DFT results

Task: estimate the HSE06+D3(BJ) result for rhombohedral CdSnS$_3$ (space group R$\bar{3}$) (fixed ZnSnS$_3$ cell).
Answer: computed E$_g$ 2.07 eV

Task: estimate the DFT-HSE06 result for monoclinic TlNiAu$_2$O$_6$ (space group C2/c).
Answer: computed E$_g$ 1.60 eV

Task: estimate the DFT-PBEsol result for Co5InRhNi (space group Pm).
Answer: computed E$_g$ 0.00 eV

Q: What does r2SCAN+U give for NiMnP2O7 (space group C2)?
A: The computed E$_g$ is 3.54 eV.

Q: What does HSE03 give for rhombohedral Al$_5$AsSb$_4$ (space group R3m)?
A: The computed E$_g$ is 0.90 eV.

Q: What does DFT-r2SCAN give for Ga2AlB2Sb5 (space group R3m)?
A: The computed E$_g$ is 0.00 eV.

Task: estimate the revPBE0 result for BaScAuTe3 (space group Cmcm) (-1.6% biaxial strain in the (001) plane).
Answer: computed E$_g$ 1.54 eV

Task: estimate the DFT-HSE06 result for the (110) face of tetragonal Nb$_3$IrPt$_2$ (space group P4/mmm) (slab thickness = 7.9 Å).
Answer: computed E$_g$ 0.00 eV

Q: What does DFT-r2SCAN give for cubic MgCo (space group Fd$\bar{3}$m)?
A: The computed E$_g$ is 0.00 eV.